HSE06 predicts that a defect pair of an interstitial H atom and a B atom occupying a Be lattice site in alpha-BeO (remark: B_Be–H_i(-4) may not be converged; shallow levels aren't counted) has a minimum stable defect charge q of -4 e.